First-principles data

1. PtZrSe3Te (Pm): r2SCAN+rVV10 minimum first-shell distance around Pt 2.531 angstrom, maximum distance from Pt to its first-shell neighbors 2.697 angstrom